r2SCAN + SOC predicts that Li2NbO3 in C2/m (remark: The undoped crystal's own electrons and holes change the coefficient by 10 μV/K or more up to 10¹⁸ per cm³ at 600 K and up to 10¹⁹ at 900 K, and the second set's often at heavier doping and lower temperature too. Those values hang on the gap, and on giving electrons and holes the same relaxation time. r2SCAN usually makes a gap too narrow. HSE06 gives these bands a gap of 1.64 eV) has a undoped Seebeck coefficient with scattering by density of states (600 K) of 19 μV/K and a undoped Seebeck coefficient with scattering by density of states (900 K) of -15 μV/K.

HSE06 + SOC gives BaLaAgTe2Se in Cmcm a undoped Seebeck coefficient with scattering by density of states (900 K) of -398 μV/K.

HSE06 + SOC gives AgCuInGaTe4 in I-4 a undoped Seebeck coefficient with scattering by density of states (600 K) of -756 μV/K and a undoped Seebeck coefficient with scattering by density of states (900 K) of -503 μV/K.

HSE06 + SOC gives InSbSe2 in R-3m a undoped Seebeck coefficient with scattering by density of states (300 K) of 28 μV/K, a undoped Seebeck coefficient with scattering by density of states (600 K) of 19 μV/K and a undoped Seebeck coefficient with scattering by density of states (900 K) of 15 μV/K.

r2SCAN + SOC gives epsilon-In2S3 (remark: The undoped crystal's own electrons and holes change the coefficient by 10 μV/K or more up to 10¹⁸ per cm³ at 900 K, and the second set's often at heavier doping and lower temperature too. Those values hang on the gap, and on giving electrons and holes the same relaxation time. r2SCAN usually makes a gap too narrow. HSE06 gives these bands a gap of 1.40 eV) a undoped Seebeck coefficient with scattering by density of states (600 K) of -772 μV/K and a undoped Seebeck coefficient with scattering by density of states (900 K) of -481 μV/K.

r2SCAN + SOC predicts that CuIn5Se4S4 in P-42m (remark: The undoped crystal's own electrons and holes change the coefficient by 10 μV/K or more up to 10¹⁹ per cm³ at 600 K and up to 10²⁰ at 900 K, and the second set's often at heavier doping and lower temperature too. Those values, of which some even have their sign reversed, hang on the gap, and on giving electrons and holes the same relaxation time. r2SCAN usually makes a gap too narrow. HSE06 gives these bands a gap of 1.34 eV; The holes are so heavy that they may hop rather than move in bands, which the calculation assumes) has a undoped Seebeck coefficient with scattering by density of states (600 K) of -411 μV/K and a undoped Seebeck coefficient with scattering by density of states (900 K) of -248 μV/K.

HSE06 + SOC gives InGaO2 in R-3m a undoped Seebeck coefficient with scattering by density of states (300 K) of 186 μV/K, a undoped Seebeck coefficient with scattering by density of states (600 K) of 134 μV/K and a undoped Seebeck coefficient with scattering by density of states (900 K) of 112 μV/K.

r2SCAN + SOC predicts that Sb3AsTe6 in P2_1/m (remark: The undoped crystal's own electrons and holes change the coefficient by 10 μV/K or more up to 10¹⁹ per cm³ at 300 K, up to 10²⁰ at 600 K and up to 10²⁰ at 900 K, and the second set's often at heavier doping and lower temperature too. Those values, of which some even have their sign reversed, hang on the gap, and on giving electrons and holes the same relaxation time. r2SCAN usually makes a gap too narrow. HSE06 gives these bands a gap of 0.28 eV) has a undoped Seebeck coefficient with scattering by density of states (300 K) of -218 μV/K, a undoped Seebeck coefficient with scattering by density of states (600 K) of -128 μV/K and a undoped Seebeck coefficient with scattering by density of states (900 K) of -95 μV/K.

r2SCAN + SOC gives pyrite-type OsS2 in Pa-3 (remark: The undoped crystal's own electrons and holes change the coefficient by 10 μV/K or more up to 10²⁰ per cm³ at 300 K, up to 10²¹ at 600 K and up to 10²¹ at 900 K, and the second set's often at heavier doping and lower temperature too. Those values, of which some even have their sign reversed, hang on the gap, and on giving electrons and holes the same relaxation time. r2SCAN usually makes a gap too narrow. HSE06 gives these bands a gap of 0.67 eV) a undoped Seebeck coefficient with scattering by density of states (300 K) of -131 μV/K, a undoped Seebeck coefficient with scattering by density of states (600 K) of -88 μV/K and a undoped Seebeck coefficient with scattering by density of states (900 K) of -76 μV/K.

r2SCAN + SOC predicts that ZnGa2TeSe3 in P1 has a undoped Seebeck coefficient with scattering by density of states (900 K) of -854 μV/K.

r2SCAN + SOC predicts that PbIF in P4/nmm has a undoped Seebeck coefficient with scattering by density of states (900 K) of -991 μV/K.

HSE06 predicts that SmBi in Fm-3m has a undoped Seebeck coefficient with scattering by density of states (300 K) of 0 μV/K, a undoped Seebeck coefficient with scattering by density of states (600 K) of 0 μV/K and a undoped Seebeck coefficient with scattering by density of states (900 K) of 0 μV/K.

r2SCAN + SOC predicts that Al2SbP in P-4m2 (remark: The undoped crystal's own electrons and holes change the coefficient by 10 μV/K or more up to 10¹⁸ per cm³ at 900 K, and the second set's often at heavier doping and lower temperature too. Those values hang on the gap, and on giving electrons and holes the same relaxation time. r2SCAN usually makes a gap too narrow. HSE06 gives these bands a gap of 1.05 eV) has a undoped Seebeck coefficient with scattering by density of states (600 K) of -178 μV/K and a undoped Seebeck coefficient with scattering by density of states (900 K) of -221 μV/K.

r2SCAN + SOC predicts that Tl2PdSe2 in Pbam (remark: The undoped crystal's own electrons and holes change the coefficient by 10 μV/K or more up to 10²⁰ per cm³ at 300 K, up to 10²⁰ at 600 K and up to 10²¹ at 900 K, and the second set's often at heavier doping and lower temperature too. Those values, of which some even have their sign reversed, hang on the overlap, and on giving electrons and holes the same relaxation time. r2SCAN can close a real gap. HSE06 gives these bands a gap of 0.11 eV) has a undoped Seebeck coefficient with scattering by density of states (300 K) of 21 μV/K, a undoped Seebeck coefficient with scattering by density of states (600 K) of 24 μV/K and a undoped Seebeck coefficient with scattering by density of states (900 K) of 19 μV/K.

HSE06 + SOC predicts that marcasite-type RuP2 has a undoped Seebeck coefficient with scattering by density of states (600 K) of 310 μV/K and a undoped Seebeck coefficient with scattering by density of states (900 K) of 139 μV/K.

r2SCAN + SOC gives Bi2OSe2 in Cmc2_1 (remark: The undoped crystal's own electrons and holes change the coefficient by 10 μV/K or more up to 10¹⁸ per cm³ at 600 K and up to 10¹⁹ at 900 K, and the second set's often at heavier doping and lower temperature too. Those values, of which some even have their sign reversed, hang on the gap, and on giving electrons and holes the same relaxation time. r2SCAN usually makes a gap too narrow. HSE06 gives these bands a gap of 0.79 eV) a undoped Seebeck coefficient with scattering by density of states (300 K) of -924 μV/K, a undoped Seebeck coefficient with scattering by density of states (600 K) of -492 μV/K and a undoped Seebeck coefficient with scattering by density of states (900 K) of -335 μV/K.

HSE06 + SOC gives Sn2Te5 in C2/m a undoped Seebeck coefficient with scattering by density of states (300 K) of 78 μV/K, a undoped Seebeck coefficient with scattering by density of states (600 K) of 106 μV/K and a undoped Seebeck coefficient with scattering by density of states (900 K) of 130 μV/K.

r2SCAN + SOC gives Ca2MgAs2 in Cmc21 a undoped Seebeck coefficient with scattering by density of states (900 K) of -725 μV/K.

HSE06 + SOC predicts that BaYAgTe3 in Cmcm has a undoped Seebeck coefficient with scattering by density of states (600 K) of 341 μV/K and a undoped Seebeck coefficient with scattering by density of states (900 K) of 136 μV/K.

r2SCAN + SOC predicts that TeSe2 in P-3m1 (remark: The undoped crystal's own electrons and holes change the coefficient by 10 μV/K or more up to 10¹⁹ per cm³ at 300 K, up to 10²⁰ at 600 K and up to 10²⁰ at 900 K, and the second set's often at heavier doping and lower temperature too. Those values hang on the gap, and on giving electrons and holes the same relaxation time. r2SCAN usually makes a gap too narrow. HSE06 gives these bands a gap of 0.15 eV) has a undoped Seebeck coefficient with scattering by density of states (300 K) of -61 μV/K, a undoped Seebeck coefficient with scattering by density of states (600 K) of -46 μV/K and a undoped Seebeck coefficient with scattering by density of states (900 K) of -36 μV/K.

HSE06 + SOC predicts that Na3As in P6_3/mmc has a undoped Seebeck coefficient with scattering by density of states (600 K) of -514 μV/K and a undoped Seebeck coefficient with scattering by density of states (900 K) of -321 μV/K.

r2SCAN + SOC predicts that CaTi2SnO6 in Amm2 has a undoped Seebeck coefficient with scattering by density of states (900 K) of 389 μV/K.

HSE06 + SOC gives K2NiF4-type Ba2ZrS4 a undoped Seebeck coefficient with scattering by density of states (900 K) of -787 μV/K.

HSE06 predicts that TmP in Fm-3m has a undoped Seebeck coefficient with scattering by density of states (300 K) of -7 μV/K, a undoped Seebeck coefficient with scattering by density of states (600 K) of -11 μV/K and a undoped Seebeck coefficient with scattering by density of states (900 K) of -15 μV/K.

r2SCAN + SOC predicts that In2Se3 in Imm2 (remark: The undoped crystal's own electrons and holes change the coefficient by 10 μV/K or more up to 10¹⁸ per cm³ at 600 K and up to 10¹⁹ at 900 K, and the second set's often at heavier doping and lower temperature too. Those values, of which some even have their sign reversed, hang on the gap, and on giving electrons and holes the same relaxation time. r2SCAN usually makes a gap too narrow. HSE06 gives these bands a gap of 1.14 eV) has a undoped Seebeck coefficient with scattering by density of states (600 K) of -544 μV/K and a undoped Seebeck coefficient with scattering by density of states (900 K) of -358 μV/K.

HSE06 gives NaCl-type HoAs a undoped Seebeck coefficient with scattering by density of states (300 K) of -4 μV/K, a undoped Seebeck coefficient with scattering by density of states (600 K) of -7 μV/K and a undoped Seebeck coefficient with scattering by density of states (900 K) of -9 μV/K.

r2SCAN + SOC gives CaSn4Te5 in I4/mmm (remark: The undoped crystal's own electrons and holes change the coefficient by 10 μV/K or more up to 10¹⁹ per cm³ at 600 K and up to 10¹⁹ at 900 K, and the second set's often at heavier doping and lower temperature too. Those values hang on the gap, and on giving electrons and holes the same relaxation time. r2SCAN usually makes a gap too narrow. HSE06 gives these bands a gap of 0.32 eV) a undoped Seebeck coefficient with scattering by density of states (300 K) of 208 μV/K, a undoped Seebeck coefficient with scattering by density of states (600 K) of 138 μV/K and a undoped Seebeck coefficient with scattering by density of states (900 K) of 102 μV/K.

HSE06 + SOC predicts that Ba3Ir(CN)3 in P6_3/m has a undoped Seebeck coefficient with scattering by density of states (600 K) of -942 μV/K and a undoped Seebeck coefficient with scattering by density of states (900 K) of -636 μV/K.